DFT results

When tetragonal Nb2 Sn1 Ti1 [No. 131] is calculated with PBEsol+DMFT, the largest long-lived d-shell local moment in the paramagnetic state is 0.338 Bohr magnetons, the maximum equal-time d-shell moment is 1.754 Bohr magnetons and the QP mass enhancement is 1.213.
We ran DFT-r2SCAN on the (100) surface of Y<sub>3</sub>In<sub>2</sub>Ga<sub>3</sub>O<sub>12</sub> garnet (remark: may be polar) and found that its γ<sub>surf</sub> is 2.02 J/m².
We ran DFT-r2SCAN on orthorhombic Ba1 Cu1 La1 Si3 [No. 69] and found that its wavelength of the reflectance dip is 660 nm and its reflectance at the dip minimum is 40 %.
We ran DFT-r2SCAN on tetragonal Ge1 La1 Ni2 Sn1 [No. 129] and found that its imaginary part of the dielectric constant due to interband transitions at 0.5 eV is 60, its imaginary part of the dielectric constant due to interband transitions at 0.75 eV is 36, its imaginary part of the dielectric constant due to interband transitions at 1 eV is 23, its imaginary part of the dielectric constant due to interband transitions at 1.25 eV is 18, its imaginary part of the dielectric constant due to interband transitions at 1.5 eV is 15 and its imaginary part of the dielectric constant due to interband transitions at 2 eV is 14.